r2SCAN meta-GGA predicts that tetragonal Sr$_{2}$Ir$_{3}$AuGa$_{4}$ in P-4m2 has a number of electrons in occupied 5d states per Ir atom of 8.3, a centroid of the occupied Ir 5d PDOS (E$_{F}$ = 0) of -2.49 eV, a number of electrons in occupied 5d states per Au atom of 9.6, a centroid of the occupied Au 5d PDOS (E$_{F}$ = 0) of -5.50 eV, a number of electrons in occupied 4s states per Ga atom of 1.3 and a centroid of the occupied Ga 4s PDOS (E$_{F}$ = 0) of -6.92 eV. r2SCAN meta-GGA gives monoclinic Yb$_{4}$O$_{4}$Se$_{3}$ in C2/m a number of electrons in occupied 4p states per Se atom of 4.3 and a centroid of the occupied Se 4p PDOS (E$_{F}$ = 0) of -2.68 eV.